formula & space group & functional & result \\
\hline
Pd2VSe6 & C2/m & r2SCAN+rVV10 & Pd 4d electron count per atom (filled states) 8.7; centroid of the occupied Pd 4d PDOS (E_F = 0) -3.97 eV; V 3d electron count per atom (filled states) 3.7; centroid of the occupied V 3d PDOS (E_F = 0) -1.82 eV; Se 4p electron count per atom (filled states) 4.3; centroid of the occupied Se 4p PDOS (E_F = 0) -3.13 eV \\
Sc4MgSnC2 & P-6m2 & DFT-r2SCAN & Sc 3d electron count per atom (filled states) 1.7; Sn 5s electron count per atom (filled states) 1.5; centroid of the occupied Sn 5s PDOS (E_F = 0) -7.09 eV; Sn 5p electron count per atom (filled states) 2.9; centroid of the occupied Sn 5p PDOS (E_F = 0) -2.44 eV; C 2p electron count per atom (filled states) 3.5 \\
Ba3Mn2PtO9 & R-3m & r2SCAN+U & Ba 5p electron count per atom (filled states) 5.9; Ba 5p-band center vs. VBM (occupied states) -10.92 eV; Mn 3d electron count per atom (filled states) 4.8; Mn 3d-band center vs. VBM (occupied states) -4.06 eV; Pt 5d electron count per atom (filled states) 7.6; Pt 5d-band center vs. VBM (occupied states) -3.68 eV \\
NaTlTcCl6 & P-31c & r2SCAN+rVV10 & Tl 6s electron count per atom (filled states) 1.9; Tl 6s-band center vs. VBM (occupied states) -2.98 eV; Tl 6p electron count per atom (filled states) 0.7; Tc 4d electron count per atom (filled states) 5.1; Tc 4d-band center vs. VBM (occupied states) -2.99 eV; Cl 3p electron count per atom (filled states) 5.4 \\
YRh6Ge3Si & P-6m2 & DFT-r2SCAN & Ge 4p electron count per atom (filled states) 2.7; centroid of the occupied Ge 4p PDOS (E_F = 0) -4.02 eV; Si 3p electron count per atom (filled states) 2.6; centroid of the occupied Si 3p PDOS (E_F = 0) -4.65 eV \\
CaPd & Cmcm & DFT-r2SCAN & Pd 4d electron count per atom (filled states) 9.7; centroid of the occupied Pd 4d PDOS (E_F = 0) -2.50 eV \\
YSc2AuN & P4/mmm & DFT-r2SCAN & Y 4d electron count per atom (filled states) 2.1; centroid of the occupied Y 4d PDOS (E_F = 0) -2.42 eV; Sc 3d electron count per atom (filled states) 1.7; centroid of the occupied Sc 3d PDOS (E_F = 0) -2.15 eV; Au 5d electron count per atom (filled states) 9.5; centroid of the occupied Au 5d PDOS (E_F = 0) -4.66 eV \\
MgPd4Ga2Al & R-3m & DFT-r2SCAN & Al 3p electron count per atom (filled states) 2.1; centroid of the occupied Al 3p PDOS (E_F = 0) -4.39 eV \\
Heusler Ni2TiAl & - & DFT-r2SCAN & Ni 3d electron count per atom (filled states) 8.9; centroid of the occupied Ni 3d PDOS (E_F = 0) -2.42 eV; Ti 3d electron count per atom (filled states) 2.9; centroid of the occupied Ti 3d PDOS (E_F = 0) -2.61 eV; Al 3p electron count per atom (filled states) 2.7; centroid of the occupied Al 3p PDOS (E_F = 0) -3.60 eV \\
hexagonal close-packed europium & - & DFT-r2SCAN & Eu 5d electron count per atom (filled states) 1.4; centroid of the occupied Eu 5d PDOS (E_F = 0) -0.83 eV; Eu 4f electron count per atom (filled states) 6.9; centroid of the occupied Eu 4f PDOS (E_F = 0) -0.46 eV \\
KBi & P21/c & r2SCAN+rVV10 & K 3p electron count per atom (filled states) 6.0; K 3p-band center vs. VBM (occupied states) -14.90 eV; Bi 6s electron count per atom (filled states) 1.8; Bi 6s-band center vs. VBM (occupied states) -10.29 eV; Bi 6p electron count per atom (filled states) 3.8; Bi 6p-band center vs. VBM (occupied states) -1.67 eV \\
LiCaP3O9 & P-1 & DFT-r2SCAN & P 3p electron count per atom (filled states) 1.1; P 3p-band center vs. VBM (occupied states) -5.46 eV; O 2p electron count per atom (filled states) 5.1; O 2p-band center vs. VBM (occupied states) -2.66 eV \\
WNi9Sb2 & P4/mmm & DFT-r2SCAN & W 5d electron count per atom (filled states) 5.0; centroid of the occupied W 5d PDOS (E_F = 0) -4.07 eV; Ni 3d electron count per atom (filled states) 8.9; centroid of the occupied Ni 3d PDOS (E_F = 0) -2.32 eV; Sb 5s electron count per atom (filled states) 1.6; centroid of the occupied Sb 5s PDOS (E_F = 0) -11.14 eV \\
Ca2BiTaO6 & P21/m & DFT-r2SCAN & O 2p electron count per atom (filled states) 5.1; O 2p-band center vs. VBM (occupied states) -3.79 eV \\
AcNbO4 & I41/a & DFT-r2SCAN & O 2p electron count per atom (filled states) 4.8; O 2p-band center vs. VBM (occupied states) -1.68 eV \\
Mo3Se2S2 & P1 & DFT-r2SCAN & Mo 4d electron count per atom (filled states) 5.2; centroid of the occupied Mo 4d PDOS (E_F = 0) -2.82 eV; Se 4p electron count per atom (filled states) 4.3; centroid of the occupied Se 4p PDOS (E_F = 0) -3.16 eV; S 3p electron count per atom (filled states) 4.4; centroid of the occupied S 3p PDOS (E_F = 0) -4.19 eV \\